Calculations on C14H12O8S4 (space group P-1) (ε_biax = -1% in the (001) plane) with HSE06+D3 yield a longest distance from C to its first shell of neighbours of 1.482 Å.

With rVV10, we obtain for C28H18N6 (space group P-1) (under 1.5 GPa pressure) a longest distance from C to its first shell of neighbours of 1.493 Å and a change in volume of -7.000 %.